DFT results

At the r2SCAN meta-GGA level, cubic intermetallic TiFeIrAl (F-43m, No. 216) shows an energy above the hull (EAH) of 0.0 meV/atom, a cohesive energy of 5.81 eV atom⁻¹, a volumetric mass density of 10.2 g cm⁻³ and a SOC-corrected formation energy of -0.784 eV atom⁻¹.